Task: estimate the r2SCAN result for La<sub>2</sub>O in No. 227.
Answer: shear modulus G 21 GPa and Young's modulus E 55 GPa

Task: estimate the r2SCAN+rVV10 result for In2SnSe4 in C2/m.
Answer: shear modulus G 21.1 GPa, Young's modulus E 55.1 GPa, lateral contraction ratio ν 0.30, crystallographic density D<sub>x</sub> 5.85 g/cm³, K 46.3 GPa and universal elastic anisotropy (A<sub>U</sub>) 0.95

Task: estimate the r2SCAN result for PtSi<sub>3</sub>Y<sub>2</sub> in No. 69.
Answer: shear modulus G 74.3 GPa, Young's modulus E 184 GPa, lateral contraction ratio ν 0.24, crystallographic density D<sub>x</sub> 6.49 g/cm³, K 112 GPa and universal elastic anisotropy (A<sub>U</sub>) 0.32

Task: estimate the r2SCAN result for Ca<sub>2</sub>Ni<sub>3</sub>Pt in No. 166.
Answer: shear modulus G 50.5 GPa, Young's modulus E 132 GPa, lateral contraction ratio ν 0.31, crystallographic density D<sub>x</sub> 7.84 g/cm³, K 113 GPa and universal elastic anisotropy (A<sub>U</sub>) 0.17